Simulation summary

Calculations on CaCo<sub>2</sub>O<sub>6</sub> [P-31m, trigonal] (uniaxial ε_[11-20] = +2.25%, ε<sub>⊥</sub> = 0) with PET-OMat-S (machine-learned potential) yield an E<sub>strained</sub> − E<sub>unstrained</sub> of 3.328 meV per atom and an axial stress under uniaxial loading (tensile positive) of 3.960 GPa.

Calculations on 4H-SiC [P63mc] (-1% biaxial strain in the (10-10) plane) with r2SCAN yield an E<sub>strained</sub> − E<sub>unstrained</sub> of 3.855 meV per atom and an average of the two in-plane principal stresses (tension taken as positive) of -5.982 GPa.